Simulation summary

Task: estimate the HSE06 result for K5HF4 (R-3m).
Answer: theoretical band gap 4.64 eV

Q: What does r2SCAN with HSE06 band edges give for Sn vacancy in Cu2CdSnSe3S (Cm) (in the growth that favours it most) (remark: further charges may be stable)?
A: The formation energy with Fermi level at valence band top (charge 0) is 3.15 eV, the formation energy with Fermi level at valence band top (charge -1) is 4.05 eV, the formation energy with Fermi level at valence band top (charge -2) is 4.61 eV, the formation energy with Fermi level at valence band top (charge -3) is 5.83 eV and the formation energy with Fermi level at valence band top (charge -4) is 6.81 eV.

Task: estimate the r2SCAN+U result for Co3NiO8Pb (C2/m, monoclinic).
Answer: hole mass (along b) 0.66 m_e and hole mass (along c) 0.83 m_e

Q: What does DD-RSH-CAM give for interstitial hydrogen (H_i) in Al4O8Si (C2/m, monoclinic)?
A: The transition level above valence band (+1/-1) is 5.83 eV and the transition level below conduction band (+1/-1) is 3.06 eV.

Task: estimate the r²SCAN result for rock-salt ytterbium monoxide.
Answer: absorption of a small sphere in water (400 to 700 nm) 30 μm²/μm³ and absorption of a small sphere in water (700 to 1350 nm) 12 μm²/μm³

Q: What does r²SCAN give for CCo2MgRu (P4/mmm, tetragonal)?
A: The magnetic moment is 0.00 μB/atom.

Task: estimate the r²SCAN result for Nb5O9Sr2 (P4/mmm, tetragonal).
Answer: states at the Fermi level 0.15 per eV per atom

Task: estimate the r2SCAN+U result for Cu2Fe2Ge4O13 (P21/m, monoclinic).
Answer: elastic constant (C44) 40.8 GPa, elastic constant (C55) 51.0 GPa, elastic constant (C66) 41.9 GPa, elastic constant (C15) 9.2 GPa, elastic constant (C25) 10.0 GPa and elastic constant (C35) 10.7 GPa